Calculated properties

Crystal & Symmetry & System & Method & Computed E_gap [eV] & measured \\
\hline
K2Mg2TeO6 & C2/m & - & DFT-HSE06 & 4.96 & - \\
UPuRuPd & F-43m & - & DFT-r2SCAN & 0.00 & - \\
Mn3Al2Si3O12 & Ia-3d & - & SCAN & 3.57 & - \\
perovskite potassium zinc trifluoride & - & - & AM05 & 3.77 & - \\
La2NbO4 & Ama2 & - & DFT-r2SCAN & 0.86 & - \\
K4AuO4 & I4/m & - & DFT-HSE06 & 1.00 & - \\
MnNb4Te8 & P63/mmc & - & DFT-HSE06 & 0.00 & - \\
In4As3N & Pm-3m & - & HISS & 0.00 & - \\
Pb4SSe2Te & Fmmm & - & DFT-PBEsol & 0.00 & - \\
Rb2LiCrI6 & - & (10-10) film, about 14 Å thick (on the ordered crystal's own axes), with Cl for the outermost I & DFT-r2SCAN & 1.43 & - \\
orthorhombic perovskite calcium zirconium trioxide & - & - & HSE06+D3 & 5.74 & - \\
BaAg2GeS4 & I-42m & - & DFT-r2SCAN & 1.05 & band gap = 2.12 eV (tetragonal) \\
FePbF6 & R-3 & lattice fixed to that of FeSnF6 & MS-PBEl & 0.00 & - \\
CsRh5Te8 & C2/m & - & r2SCAN+rVV10 & 0.00 & - \\
Ce6Pd6P17 & I-43m & - & DFT-r2SCAN & 0.00 & - \\
Tl2CeAg2Se4 & C2/m & - & r2SCAN+rVV10 & 0.56 & - \\